Computed values

Formula; Space group; Method; Remark; Result
Zn4B6O13; I-43m; r²SCAN+rVV10; -; "density 4.30 g/cm³; energy above competing phases -50 meV/atom; cohesive energy 5.90 eV/atom"
cubic LaCuZn₂; F4̄3m; r²SCAN; elastically unstable; density 7.18 g/cm³
SnC; R3m; HSE; -; "density 6.833 g/cm³; mean distance to the nearest neighbour 2.176 Å; lattice constant a 3.554 Å; lattice constant c 243.9 Å; mean distance from the Sn site to its 4 nearest neighbours 2.177 Å"
40BaO–30HfO₂–30ZrO₂ glass (mol%); -; r²SCAN+rVV10; a learned potential made the glass; density 6.33 g/cm³